At the r2SCAN+rVV10 level, Ag$_{2}$ZnSnS$_{4}$(001) grown on ThO$_{2}$(110) shows an ideal work of separation of 0.929 J/m2, a shortest nearest-neighbour distance across the interface of 2.31 angstrom and an interfacial dipole of 1.63 eV.

According to r2SCAN+rVV10, HfS$_{3}$(001) grown on Li$_{2}$ZrF$_{6}$(10$\bar{1}$0) has an ideal work of separation of 0.25 J/m2, a shortest nearest-neighbour distance across the interface of 2.87 angstrom and an interfacial dipole of -0.03 eV.

According to r2SCAN+rVV10, BaF$_{2}$(110) grown on PbS(100), lattice match 2 has an ideal work of separation of 0.497 J/m2, a shortest nearest-neighbour distance across the interface of 2.90 angstrom and an interfacial dipole of -1.15 eV.

At the r2SCAN+rVV10 level, hexagonal BN(0001) grown on Si(110), lattice match 4 shows an ideal work of separation of 0.270 J/m2, a shortest nearest-neighbour distance across the interface of 3.41 angstrom and an interfacial dipole of -0.371 eV.

According to r2SCAN+rVV10, P63/mmc Nb2AlC(0001) on F-43m ZnS(110) (remark: this method failed a lab check: work of separation) has an ideal work of separation of 2.83 J/m2.

At the r2SCAN+rVV10 level, PdS(110) grown on BAs(110) shows an ideal work of separation of 1.26 J/m2, a shortest nearest-neighbour distance across the interface of 1.86 angstrom and an interfacial dipole of 0.761 eV.

According to r2SCAN+rVV10, Pnma CaTiO3(010) on P42/nmc HfO2(100) has an ideal work of separation of 1.96 J/m2, a shortest nearest-neighbour distance across the interface of 1.89 angstrom and an interfacial dipole of 0.97 eV.

At the r2SCAN+rVV10 level, GdTaO$_{4}$(001) grown on AlPO$_{4}$(10$\bar{1}$0) shows an ideal work of separation of 0.97 J/m2, a shortest nearest-neighbour distance across the interface of 1.71 angstrom and an interfacial dipole of 2.43 eV.

According to r2SCAN+rVV10, Fm-3m Pd(110) on Fd-3m La2Hf2O7(110) (remark: this method failed a lab check: work of separation) has an ideal work of separation of 1.14 J/m2.

At the r2SCAN+rVV10 level, Zr$_{5}$Si$_{3}$(0001) grown on Mg(0001) shows an ideal work of separation of 2.05 J/m2, a shortest nearest-neighbour distance across the interface of 2.75 angstrom and a contact potential difference of -1.01 eV.

At the r2SCAN+rVV10 level, P4/mmm TaRu(110) on P63mc InN(10-10) (remark: this method failed a lab check: work of separation) shows an ideal work of separation of 3.85 J/m2.

According to r2SCAN+rVV10, TaRuSb(100) grown on Cu$_{2}$CdSiTe$_{4}$(001) has an ideal work of separation of 2.11 J/m2, a shortest nearest-neighbour distance across the interface of 2.60 angstrom and an interfacial dipole of -0.14 eV.

According to r2SCAN+rVV10, Pm-3m Ca3PN(110) on P21/c Ca3WO6(10-1) has an ideal work of separation of 1.09 J/m2, a shortest nearest-neighbour distance across the interface of 2.35 angstrom and an interfacial dipole of -1.33 eV.

According to r2SCAN+rVV10, Pna21 MgSiN2(100) on Pnna BiTaO4(110) has an ideal work of separation of 2.32 J/m2, a shortest nearest-neighbour distance across the interface of 1.66 angstrom and an interfacial dipole of 0.430 eV.

According to r2SCAN+rVV10, ZnGeP$_{2}$(110) grown on AlSb(110) has an ideal work of separation of 1.03 J/m2, a shortest nearest-neighbour distance across the interface of 2.41 angstrom and an interfacial dipole of 0.45 eV.

According to r2SCAN+rVV10, CsBr(110) grown on InP(110) has an ideal work of separation of 0.38 J/m2, a shortest nearest-neighbour distance across the interface of 3.25 angstrom and an interfacial dipole of -1.67 eV.